With PET-OMat-S (machine-learned potential), we obtain for cubic Nb2RuCu (space group Fm-3m) (remark: doubtful: the cell is unstable against strain in DFT) a C11 of 136.2 GPa, a C12 of 199.9 GPa and a C44 of 20.65 GPa.
Calculations on rhombohedral InGa2Al (space group R-3m) with PET-MAD-S 1.6 (machine-learned potential) yield a C11 of 62.62 GPa, a C12 of 50.27 GPa, a C13 of 48.36 GPa, a C33 of 70.00 GPa and a C44 of -10.63 GPa.